DFT results

When MgCoMn2B (space group P4/mmm) is calculated with BEEF-vdW, the volume per atom is 13 Å³/atom.

When μ-Nb6Co7 (space group R-3m, #166) (at p = 15 GPa) is calculated with PBEsol+DMFT, the max. long-lived d moment (PM state) is 0.415 Bohr magnetons, the largest equal-time local magnetic moment of any d shell is 1.745 Bohr magnetons and the mass enhancement m*/m is 1.322.

We ran r2SCAN+U on NaCaMnO4 (space group Cmcm) and found that its theoretical energy gap is 2.2 eV.

When La3SiPI2 (space group P21/m, #11) is calculated with r2SCAN+rVV10, the net spin moment is 0.0 μB/atom.